{"compound": "RhCo3", "space_group": "No. 194", "method": "r²SCAN", "local magnetic moment on Co [Bohr magnetons]": 2.03, "local magnetic moment on Rh [Bohr magnetons]": 0.82}
{"compound": "α-manganese molybdate", "method": "HSEsol", "enthalpy of formation [eV per atom]": -2.05, "lab value": "formation enthalpy = -1191.6 kJ/mol (monoclinic, 298 K)"}
{"compound": "Ir2RhCo2Ca2B4", "space_group": "No. 69", "method": "r²SCAN", "11 component of the elastic stiffness tensor in Voigt notation [GPa]": 363, "12 component of the elastic stiffness tensor in Voigt notation [GPa]": 97.6, "13 component of the elastic stiffness tensor in Voigt notation [GPa]": 117, "22 component of the elastic stiffness tensor in Voigt notation [GPa]": 244, "23 component of the elastic stiffness tensor in Voigt notation [GPa]": 141, "33 component of the elastic stiffness tensor in Voigt notation [GPa]": 352}
{"compound": "Zn9Rh2Ca3", "space_group": "No. 71", "method": "r²SCAN", "energy width ΔE of the hyperbolic window [eV]": 0.00, "average interband contribution to Im(ε) in the 800–2500 nm range": 48}
{"compound": "AlGaBeSe4", "space_group": "No. 82", "system": "under biaxial strain of -1.6% in the (001) plane", "method": "B3LYP+SOC", "atomic volume [Å^3/atom]": 23.1}
{"compound": "VW2Si3C6", "space_group": "P3m1", "method": "DFT-LDA", "remark": "doubtful: it includes the strain energy of another functional's geometry", "enthalpy of formation [eV per atom]": 0.21}
{"compound": "YTeBr", "space_group": "No. 59", "system": "under biaxial strain of -1% in the (001) plane", "method": "PET-MAD-S 1.6+D3(BJ) (machine-learned potential)", "remark": "without LO-TO splitting", "maximum zone-center phonon frequency (no LO-TO splitting) [cm⁻¹]": 200}
{"compound": "TaNb3O8", "space_group": "Immm", "system": "(001) surface, 7.0 Å film", "method": "r²SCAN", "calculated bandgap [eV]": 0.00}
{"compound": "K2P3", "space_group": "No. 69", "method": "r2SCAN+rVV10", "ratio of bulk modulus to shear modulus": 1.86, "longitudinal sound velocity vL [km s⁻¹]": 4.22, "shear wave velocity [km s⁻¹]": 2.36, "Debye velocity [km s⁻¹]": 2.63, "Debye temperature [K]": 258, "theoretical minimum κL [W/(m·K)]": 0.54}
{"compound": "Ga3Rh", "space_group": "No. 63", "method": "r²SCAN", "electrical resistivity along the a axis at room temperature [μΩ cm]": 53, "b-axis resistivity at room temperature [μΩ cm]": 29, "ρ (I ∥ c) at room temperature [μΩ cm]": 28}
{"compound": "SnPbK2Cl6", "space_group": "No. 146", "method": "r2SCAN+rVV10", "barycentre of the filled part of the Sn 5s band referenced to the valence band edge Ev [eV]": -4.51, "number of electrons in occupied 5p states per Sn atom": 1.4, "number of electrons in occupied 3p states per Cl atom": 5.6, "barycentre of the filled part of the Cl 3p band referenced to the valence band edge Ev [eV]": -2.47}
{"compound": "ordered Sb0.5P0.5As2Al2", "space_group": "No. 160", "method": "GFN1-xTB (tight binding)", "atomic volume [Å^3/atom]": 22.8}
{"compound": "CaMnF5", "space_group": "C2/c", "system": "(10-2) surface, ending in F over CaMnF3, from the bulk band edges", "method": "HSE", "surface ionization potential (IP) [eV]": 7.83}
{"compound": "calcium tetrafluoroborate (Ca(BF4)2)", "space_group": "No. 15", "method": "r²SCAN", "remark": "without LO-TO splitting", "maximum zone-center phonon frequency (no LO-TO splitting) [cm⁻¹]": 1155}
{"compound": "Zn3PtIr2La3", "space_group": "No. 189", "method": "r²SCAN", "plasma frequency ωp [eV]": 3.15, "rms electron group velocity at EF [×10⁵ m/s]": 3.85, "figure of merit ρ0λ [×10⁻¹⁶ Ω m²]": 21.2, "lowest Drude plasma frequency [eV]": 2.80, "largest principal value of ωp [eV]": 3.74, "ρλ along the most favorable axis [×10⁻¹⁶ Ω m²]": 14.0}
{"compound": "TiN(100)/Ca3BiN(100) interface", "method": "r2SCAN+rVV10 with HSE06 band edges", "remark": "this method failed a lab check: a barrier's change between two metals on one substrate", "Schottky barrier to the conduction band [eV]": 0.307}
{"compound": "BaInGa3", "space_group": "I-4m2", "system": "+2% biaxial strain in the (001) plane", "method": "r²SCAN", "lattice parameter along the a axis [Å]": 4.772, "c-axis lattice parameter [Å]": 10.89, "crystallographic density Dx [g/cc]": 6.180, "average nearest-neighbor distance [Å]": 2.861, "smallest first-neighbour distance of indium [Å]": 2.788, "maximum distance from In to its first-shell neighbors [Å]": 2.788}
{"compound": "YAgS2", "space_group": "P3m1", "method": "HSE", "enthalpy of formation [eV per atom]": -1.56}
{"compound": "HoHg(100)/CaWO4(001) interface", "method": "r2SCAN+rVV10 with HSE06 band edges", "remark": "this method failed a lab check: a barrier's change between two metals on one substrate; 4f levels left out", "Schottky barrier to the conduction band [eV]": 0.872, "Schottky barrier to the valence band [eV]": 4.71}
{"compound": "Tl2Mo7O22", "space_group": "C2/c", "method": "r²SCAN", "formation energy relative to the convex hull [meV/atom]": 12, "atomization energy per atom [eV per atom]": 5.41, "crystallographic density Dx [g/cc]": 5.11, "ΔHf (incl. SOC) [eV per atom]": -1.975}
{"compound": "Ir2CaP2", "space_group": "No. 154", "method": "r²SCAN", "11 component of the elastic stiffness tensor in Voigt notation [GPa]": 202, "12 component of the elastic stiffness tensor in Voigt notation [GPa]": 121, "13 component of the elastic stiffness tensor in Voigt notation [GPa]": 111, "33 component of the elastic stiffness tensor in Voigt notation [GPa]": 257, "44 component of the elastic stiffness tensor in Voigt notation [GPa]": 68.4, "14 component of the elastic stiffness tensor in Voigt notation [GPa]": 4.9}
{"compound": "C4H5NO3", "space_group": "No. 19", "system": "under 3 GPa", "method": "MS1", "remark": "doubtful", "electron effective mass m* [mₑ]": 5.94}
{"compound": "Sc8Te", "space_group": "No. 139", "method": "r²SCAN", "DOS(EF) (with SOC) [per eV per atom]": 0.92}
{"compound": "AuRu2Y4", "space_group": "No. 166", "method": "r²SCAN", "DOS(EF) (with SOC) [per eV per atom]": 0.51}
{"compound": "pyrochlore calcium pyrotantalate", "system": "(001)-plane biaxial strain: +2%, cell clamped out of plane", "method": "GGA-PBEsol", "electron effective mass m* [mₑ]": 0.72}
{"compound": "C30H38O6", "space_group": "P-1", "method": "r2SCAN+rVV10", "mean Bader charge on carbon atoms [e]": 0.17, "mean Bader charge on hydrogen atoms [e]": 0.06, "mean Bader charge on oxygen atoms [e]": -1.19}
{"compound": "BeMg2Si3P6", "space_group": "No. 122", "system": "temperature: 300", "method": "r²SCAN", "c-axis phonon thermal conductivity κph at room temperature (Boltzmann transport equation, r²SCAN meta-GGA) [W/(m·K)]": 19.44}
{"compound": "BiAu2Na4P", "space_group": "No. 38", "method": "r²SCAN", "calculated minimum direct energy gap [eV]": 0.56, "calculated band-gap energy (incl. SOC) [eV]": 0.31}
{"compound": "C12H26Br2N2O2", "space_group": "No. 2", "method": "r2SCAN+rVV10", "enthalpy of formation [eV per atom]": -0.30}
{"compound": "Cs2TeO3", "space_group": "P321", "system": "holes", "method": "HSE06 + SOC", "peak relaxation-time-normalized power factor at room temperature [×10¹⁰ W/(m K² s)]": 13, "peak relaxation-time-normalized power factor at 600 K [×10¹⁰ W/(m K² s)]": 16, "peak relaxation-time-normalized power factor at 900 K [×10¹⁰ W/(m K² s)]": 15}
{"compound": "In4Y3La4", "space_group": "No. 71", "method": "r²SCAN", "shortest Y–In bond length [Å]": 3.14, "dNN(La–La) [Å]": 3.16}
{"compound": "9R-BaRuO3", "space_group": "R-3m", "system": "Ru 3d core level, reference: ruthenium, in space group 194", "method": "r²SCAN", "BE relative to the VBM [eV]": 280.92, "core-level shift (CLS) [eV]": 0.92, "initial-state contribution to the binding energy shift [eV]": 0.95, "final-state screening contribution to the chemical shift [eV]": -0.03}